Calculated properties

According to r2SCAN+U, NiAl2GeO6 (P-3m1, #164) has a net moment of 0.00 μB/formula unit.
At the r2SCAN+rVV10 level, CaSnSe2 (R-3m, #166) shows a magnetic moment of 0.00 μB/formula unit.
At the r2SCAN level, sodium ozonide (NaO3) (Imm2, #44) shows a magnetic moment of 0.00 μB/formula unit.
At the LDA level, CoIr2Ge4 (C2/m) shows a magnetic moment of 0.22 μB per formula unit.